Compound, Space group, Method, "abs. cross section per particle volume (small sphere in water, 400–700 nm) [μm²/μm³]", "abs. cross section per particle volume (small sphere in water, 700–1350 nm) [μm²/μm³]"
Sc2PdZn6, C2/m, DFT (r2SCAN), 19, 4.4
IrCu2Zn2, C2/c, DFT (r2SCAN), 18, 4.5
Sc5Mg2Rh2Pd, "P4/mbm, No. 127", DFT (r2SCAN), 21, 5.7
NbCoSi, Pnma, DFT (r2SCAN), 12, 3.4
MgPd2ZnGa, "P21/m, No. 11", DFT (r2SCAN), 22, 4.5
Co2Ga2Sn, "P-3m1, No. 164", DFT (r2SCAN), 14, 7.3
Sc3Se4, R-3m, r²SCAN+rVV10, 6.0, 9.2
NaZn4Sb3, P63/mmc, DFT (r2SCAN), 5.2, 1.1
La2ZrAu3Al4, "P-4m2, No. 115", DFT (r2SCAN), 19, 5.0
BaNi2Sn2, "C2/m, No. 12", DFT (r2SCAN), 24, 7.2
MnNi4Pd, "F-43m, No. 216", DFT (r2SCAN), 14, 4.7
YIn2Bi, "P4/mmm, No. 123", r²SCAN+rVV10, 13, 3.2
MoFeSi, F-43m, DFT (r2SCAN), 8.2, 0.81
Hf6Sn2B, "P-62m, No. 189", DFT (r2SCAN), 16, 4.2
CaPd12Bi3, P4/mmm, DFT (r2SCAN), 13, 3.9
NbIr, "Pmma, No. 51", DFT (r2SCAN), 9.4, 4.8
MgCo4In, "F-43m, No. 216", DFT (r2SCAN), 21, 4.3
CaIn3Sn2, "Cmmm, No. 65", DFT (r2SCAN), 6.9, 1.5
Ba4Bi3O10, "I4/mmm, No. 139", DFT (r2SCAN), 3.3, 24
Ca3Au8In, "R3m, No. 160", DFT (r2SCAN), 25, 3.9
Y3SbSe2, "Immm, No. 71", r²SCAN+rVV10, 14, 26
Ru2Ge, "Pnma, No. 62", DFT (r2SCAN), 11, 3.3
Pd2P, "Fm-3m, No. 225", DFT (r2SCAN), 32, 4.8
MnFe2Zn, "P4/mmm, No. 123", DFT (r2SCAN), 19, 5.8
Ag2Ga13, "R-3m, No. 166", DFT (r2SCAN), 7.6, 2.6
CaBi3, "P-1, No. 2", r²SCAN+rVV10, 13, 3.8
ordered Ba0.5Sr0.5In3, "P-6m2, No. 187", DFT (r2SCAN), 16, 4.1
La2Ni2In, "P4/mbm, No. 127", DFT (r2SCAN), 17, 5.3
Pd5Pt4Ga4, I4/m, DFT (r2SCAN), 20, 5.1
Sc3Pd12Sb, "P4/mmm, No. 123", DFT (r2SCAN), 10, 4.6
Ba2In7Ge, P-4m2, DFT (r2SCAN), 13, 4.5
Mg2Ag7Al2, "Imm2, No. 44", DFT (r2SCAN), 13, 3.8